[PBE+U] VCu₂Sr₂F₁₂ [P-1]: unit cell volume = 255.3 Å³, number of atoms in the cell = 17, volume per atom = 15.02 Å³
[rVV10] TiHf₂S₆ [R-3]: conventional cell volume (hexagonal axes, Z = 3) = 585.7 Å³
[DFT-r2SCAN] Na2PdF6 [Fm-3m]: conventional cell volume = 464.9 Å³, number of formula units Z = 4
[BEEF-vdW] SnHfZrTe₆ [P3m1]: unit cell volume (9 atoms) = 301.0 Å³, volume per atom = 33.44 Å³
[DFT-r2SCAN] NaOsO3 [Pnma]: unit cell volume = 215.8 Å³, number of atoms in the cell = 20
[DFT-PBEsol] Al₂CrN₃ [Pmmn] (remark: not the ground state): volume of the unit cell = 100.5 Å³, number of atoms in the cell = 12
[DFT-r2SCAN] ThCu3 [Cmcm]: conventional cell volume (16 atoms) = 271.0 Å³
[DFT-PBE] GaAlP₂ [P-4m2]: cell volume V = 83.55 Å³, number of formula units Z = 1
[r2SCAN+rVV10] InHfB [C2/m]: volume of the unit cell = 192.4 Å³, number of atoms in the cell = 12
[DFT-PBEsol] Hg₃Zn₃Se₅Te [C2/m] (remark: doubtful: this method may have relaxed the cell to another structure than the given one): unit cell volume = 518.2 Å³, number of formula units Z = 2
[revPBE] rhombohedral Al4C3 [R-3m]: unit cell volume (hexagonal axes) = 248.1 Å³, number of atoms in the cell = 21
[DFT-r2SCAN] SnRhNiLaP [P4/nmm]: unit cell volume = 184.3 Å³, number of formula units Z = 2, volume per atom = 18.43 Å³